First-principles data

## GdAg8Hg16Ga7S32 (space group P-42m, tetragonal)
HSEsol results
remark: the magnetic order is undecided
magnetic moment: 7.00 μB per formula unit